With r2SCAN+rVV10, we obtain for hexagonal AuCaSi₂ [P6₃/mmc] a theoretical band gap of 0.0 eV.
Calculations on monoclinic Be₄Zr₂H₃ [Pm] with DFT-r2SCAN yield a formation energy of -0.3 eV/atom.
Calculations on rhombohedral Al₄PdSi [R3̄m] with DFT-r2SCAN yield a mean Bader basin volume (Pd) of 35.8 Å³, a mean Bader basin volume (Al) of 9.2 Å³ and a mean Bader basin volume (Si) of 32.4 Å³.
Experimentally, InN (wurtzite, P63mc) has an electron mass of 0.07 m_e (at band edge). With DFT-r2SCAN, we obtain for B1 indium nitride a mean electron effective mass of 0.10 m_e.
With r2SCAN+rVV10, we obtain for monoclinic ordered Ta₀.₅Nb₀.₅Sb [C2/m] an energy above competing phases of 66 meV/atom, a cohesive energy of 5.41 eV/atom and a states at Fermi level of 0.38 per eV per atom.
Calculations on monoclinic V₃LaO₉ [P2₁/m] (at T = 600 K) with DFT-r2SCAN yield a median speed (heat carriers along the best direction) of 2.0 km/s and a median lifetime (heat carriers along the best direction) of 0.61 ps.
With DFT-r2SCAN, we obtain for LuCr2Ga4 [I4/mmm] a theoretical band gap of 0.0 eV.
Calculations on Sb2Te [Cmcm] with r2SCAN+rVV10 yield a formation energy of 0.0 eV/atom.
With PBEsol+DMFT at 600 K, we obtain for orthorhombic copper metasilicate [Pmma] (double counting: following, bands: pbesol, kelvin: 600) a magnetic ions' share of the states at the poorer edge of the gap by DMFT, taken as 0 if there is no gap or a wide band sets it of 49 %.
With r2SCAN+U, we obtain for tetragonal OsCrO₄ [I4₁md] a shear modulus of 87 GPa and a Young's modulus of 233 GPa.
Calculations on trigonal Ra₃Si₆O₁₂N₂ [P3̄] with r2SCAN shifted to the HSE06 gap yield a refractive index at 589 nm (across c) of 1.72 and a refractive index at 589 nm (along c) of 1.73.
With r2SCAN + SOC, we obtain for rhombohedral MoCa₂BaO₆ [R3̄] a valence spin splitting of 0.00 meV, a valence spin splitting coefficient α of 0.00 eV Å, a conduction spin splitting of 0.00 meV and a conduction spin splitting coefficient α of 0.00 eV Å.
Calculations on orthorhombic Pd₂RuSc₃Ge₃ [Amm2] with DFT-r2SCAN yield an interband ε2 (3 eV) of 14 and an interband ε2 (5 eV) of 8.8.
With r2SCAN+rVV10, we obtain for a TaB₂(101̄1)/TiO₂(100) [P4₂/mnm] stack (remark: this method failed a lab check: work of separation) a work of separation of 1.18 J/m².
With r2SCAN+rVV10, we obtain for a PdCu₃(110)/GaP(110) stack a shortest distance across of 2.20 Å and an interface dipole of -0.518 eV.
Calculations on rock-salt cadmium oxide (under biaxial strain of -2.25% in the (110) plane, other dimensions fixed) with DFT-PBEsol yield a density of states within about 0.2 eV of the Fermi level of 0.179 states/eV per atom, a mean Fermi velocity of 2.338 10⁵ m/s, an energy relative to the unstrained cell of 13.97 meV/atom and a mean in-plane stress, positive in tension of -8.154 GPa.
Calculations on Y5Co2Cu [I4/mcm] with DFT-r2SCAN yield a theoretical band gap of 0.0 eV.
Calculations on a neutral vacancy on the Si sublattice (VSi) in C40 tantalum disilicide (Si-rich) with DFT-r2SCAN yield a formation energy of 2.0 eV.
With r2SCAN+rVV10, we obtain for RbAg2IBr6 [P1] an energy above hull of 76 meV/atom, a cohesive energy of 2.30 eV/atom, a density of 4.51 g/cm³ and a formation energy with spin-orbit coupling of -0.551 eV/atom.
Calculations on AgCoS2 [P63/mmc] with DFT-r2SCAN yield a mean Bader basin volume (Ag) of 22.4 Å³, a mean Bader basin volume (Co) of 9.0 Å³ and a mean Bader basin volume (S) of 18.6 Å³.
Calculations on the hexagonal ScYCS (112̄0) surface [P6₃mc] (slab thickness = 8.9 Å) with DFT-HSE06 yield a theoretical smallest direct gap of 1.010 eV.
With DFT-PBEsol, we obtain for the orthorhombic ZnTa₂Ti₂ (001) surface [Fmmm] (slab thickness = 11.0 Å) a work function of 5.0 eV.
Calculations on triclinic PtPdS₄Cl₄ [P1̄] with rev-vdW-DF2 yield a shear modulus (Hill average) of 21.12 GPa, a Young's modulus (Hill average) of 53.16 GPa, a highest zone-centre vibration of the computed cell of 431.2 cm⁻¹, an energy of mixing from PtS2Cl2 and PdS2Cl2 in the C2/m structure of -0.301 meV/atom and a Poisson's ratio (Hill average) of 0.259.
Calculations on SrPd2Bi2 [P21/m] with r2SCAN+rVV10 yield a volume of 25 Å³/atom.
With DFT-r2SCAN, we obtain for orthorhombic AlIr₂Sr₂ [Immm] a plasma frequency of 3.87 eV, a rms Fermi velocity of 6.08 ×10⁵ m/s, a resistivity times mean free path of 21.6 ×10⁻¹⁶ Ω m², a lowest plasma frequency of 2.47 eV, a highest plasma frequency of 4.45 eV and a resistivity times mean free path along best axis of 17.5 ×10⁻¹⁶ Ω m².
With r2SCAN+rVV10, we obtain for CsTe4Se2 [P1] an electrons per atom (filled shells, Se 4p) of 4.5 and a band centre from the valence band top (filled shells, Se 4p) of -2.43 eV.
With PBEsol+DMFT, we obtain for rhombohedral In₂AuNi [R3m] a largest lasting moment of a d shell in the paramagnet of 0.144 μB, a largest instantaneous moment of a d shell of 0.966 μB and a mass enhancement of the quasiparticles of 1.336.
Calculations on monoclinic WCoLaNaO₆ [P2₁] (at T = 300 K) with r2SCAN+U yield a cubic forces at classical thermal displacements percent of harmonic of 16, a four phonon percent of heat carrying phonons scattering of 6 and a tunnelling percent of conductivity of 15.
With r2SCAN+U, we obtain for La2ZnNiO6 [R-3] a formation energy of -2.6 eV/atom.
Calculations on electrons in the conduction band of monoclinic Ti₄Ca₃SrO₁₂ [Pm] with r2SCAN + SOC yield a Seebeck coefficient at 300 K (doping 1e+18 per cm³) of -608 μV/K, a Seebeck coefficient at 300 K (doping 1e+19 per cm³) of -412 μV/K, a Seebeck coefficient at 300 K (doping 1e+20 per cm³) of -229 μV/K and a Seebeck coefficient at 300 K (doping 1e+21 per cm³) of -88 μV/K.
With HSE06 + SOC, we obtain for hole carriers in tetragonal BeCd₄S₅ [I4̄] a Seebeck coefficient at 900 K (doping 1e+18 per cm³) of 748 μV/K, a Seebeck coefficient at 900 K (doping 1e+19 per cm³) of 550 μV/K, a Seebeck coefficient at 900 K (doping 1e+20 per cm³) of 353 μV/K and a Seebeck coefficient at 900 K (doping 1e+21 per cm³) of 165 μV/K.
Calculations on rhombohedral SnGeBi₂Te₅ [R3m] with LC-ωPBE yield a theoretical smallest direct gap of 3.450 eV.